First-principles data

* Al3 Ca1 Zn1 (#119): r2SCAN shortest Al–Al distance 2.56 Å, first-neighbor distance r(Zn–Al) 2.62 Å, first-neighbor distance r(Ca–Al) 3.25 Å
* Co3 Ir1 Se4 Th8 (#166): r2SCAN+rVV10 first-neighbor distance r(Th–Co) 2.77 Å, first-neighbor distance r(Th–Ir) 2.83 Å, first-neighbor distance r(Th–Se) 3.10 Å
* ScPdIn2 (Cmcm): r2SCAN first-neighbor distance r(Pd–In) 2.70 Å, first-neighbor distance r(Sc–Pd) 2.86 Å
* B2 Ba2 Ca1 O6 (#12): r2SCAN first-neighbor distance r(B–O) 1.38 Å, first-neighbor distance r(Ca–O) 2.31 Å, first-neighbor distance r(Ba–O) 2.77 Å
* Ag1 In2 Na3 (#227): r2SCAN first-neighbor distance r(Ag–In) 2.95 Å, first-neighbor distance r(Na–In) 3.28 Å
* La5C2Cl9 (P-1): r2SCAN shortest C–C distance 1.47 Å, first-neighbor distance r(La–C) 2.35 Å, first-neighbor distance r(La–Cl) 2.86 Å
* Ba3 Ga2 O8 Sn1 (#164): r2SCAN first-neighbor distance r(Ga–O) 1.76 Å, first-neighbor distance r(Sn–O) 2.07 Å, first-neighbor distance r(Ba–O) 2.41 Å
* Ge1 Li5 Pd6 (#65): r2SCAN first-neighbor distance r(Li–Pd) 2.54 Å, first-neighbor distance r(Pd–Ge) 2.55 Å
* C17H19NO2 (Cc): r2SCAN+rVV10 first-neighbor distance r(H–O) 1.00 Å, first-neighbor distance r(C–H) 1.08 Å, first-neighbor distance r(C–O) 1.36 Å, shortest C–C distance 1.39 Å, first-neighbor distance r(C–N) 1.47 Å
* Br6 Co1 Cu1 Rb2 (#2): r2SCAN+U+rVV10 first-neighbor distance r(Cu–Br) 2.44 Å, first-neighbor distance r(Co–Br) 2.49 Å, first-neighbor distance r(Rb–Br) 3.46 Å
* Ag4 Ba1 Ca2 Mg1 (#166): r2SCAN first-neighbor distance r(Mg–Ag) 2.74 Å, first-neighbor distance r(Ca–Ag) 3.03 Å, first-neighbor distance r(Ba–Ag) 3.61 Å
* Ga1 Li1 O6 Si2 (#14): r2SCAN first-neighbor distance r(Si–O) 1.59 Å, first-neighbor distance r(Ga–O) 1.89 Å, first-neighbor distance r(Li–O) 2.04 Å
* Cu1 Sc1 Se3 Sn1 (#11): r2SCAN first-neighbor distance r(Cu–Se) 2.41 Å, first-neighbor distance r(Sc–Se) 2.74 Å, first-neighbor distance r(Sn–Se) 2.81 Å
* Cu1 O5 Os1 Sr1 (#15): r2SCAN first-neighbor distance r(Os–O) 1.87 Å, first-neighbor distance r(Cu–O) 1.90 Å, first-neighbor distance r(Sr–O) 2.50 Å
* Ti2 Zn1 (#63): r2SCAN first-neighbor distance r(Ti–Zn) 2.70 Å
* Na2 Ni1 O6 Te1 (#163): r2SCAN+U first-neighbor distance r(Ni–O) 1.88 Å, first-neighbor distance r(Te–O) 1.94 Å, first-neighbor distance r(Na–O) 2.27 Å
* Pu2Si2O7 (C2/m): r2SCAN first-neighbor distance r(Si–O) 1.63 Å, first-neighbor distance r(Pu–O) 2.35 Å
* Cl6 Cr1 K2 Tl1 (#14): r2SCAN+U+rVV10 first-neighbor distance r(Cr–Cl) 2.36 Å, first-neighbor distance r(Tl–Cl) 3.05 Å, first-neighbor distance r(K–Cl) 3.08 Å
* Hf2Pd9Zn (P4/mmm): r2SCAN first-neighbor distance r(Hf–Pd) 2.75 Å, shortest Pd–Pd distance 2.76 Å, first-neighbor distance r(Pd–Zn) 2.76 Å
* Cd2 Mn1 Te3 (#156): r2SCAN+rVV10 first-neighbor distance r(Mn–Te) 2.72 Å, first-neighbor distance r(Cd–Te) 2.81 Å
* Ti3WN4 (Pm-3m): r2SCAN first-neighbor distance r(Ti–N) 2.13 Å, first-neighbor distance r(W–N) 2.13 Å
* Au1 H1 S1 (#39): r2SCAN+rVV10 first-neighbor distance r(H–S) 1.36 Å, first-neighbor distance r(Au–S) 2.31 Å
* K3 Se3 Zr1 (#12): r2SCAN+rVV10 first-neighbor distance r(Zr–Se) 2.55 Å, first-neighbor distance r(K–Se) 3.08 Å
* Hg1 K1 O9 P3 (#19): r2SCAN first-neighbor distance r(P–O) 1.48 Å, first-neighbor distance r(Hg–O) 2.29 Å, first-neighbor distance r(K–O) 2.68 Å
* Al5 Co6 Ga1 (#65): r2SCAN first-neighbor distance r(Co–Al) 2.45 Å, first-neighbor distance r(Co–Ga) 2.46 Å
* Al2 Au1 Mn1 (#123): r2SCAN first-neighbor distance r(Au–Al) 2.73 Å, first-neighbor distance r(Mn–Al) 2.73 Å
* B1 Sc5 Te4 (#87): r2SCAN first-neighbor distance r(Sc–B) 2.35 Å, first-neighbor distance r(Sc–Te) 2.91 Å
* RhBi3 (Cmcm): r2SCAN+rVV10 first-neighbor distance r(Rh–Bi) 2.78 Å
* Ho2 Re3 Si5 (#128): r2SCAN first-neighbor distance r(Re–Si) 2.46 Å, first-neighbor distance r(Ho–Si) 2.83 Å
* Ge3 Lu3 Ni2 (#63): r2SCAN first-neighbor distance r(Ni–Ge) 2.37 Å, first-neighbor distance r(Lu–Ge) 2.90 Å, first-neighbor distance r(Lu–Ni) 2.90 Å
* Ga1 O12 Rb2 Si4 Y1 (#15): r2SCAN first-neighbor distance r(Si–O) 1.60 Å, first-neighbor distance r(Ga–O) 1.81 Å, first-neighbor distance r(Y–O) 2.22 Å, first-neighbor distance r(Rb–O) 2.84 Å
* C20H18N2O6 (#2): r2SCAN+rVV10 first-neighbor distance r(C–H) 1.08 Å, first-neighbor distance r(C–O) 1.20 Å, shortest C–C distance 1.38 Å, first-neighbor distance r(C–N) 1.38 Å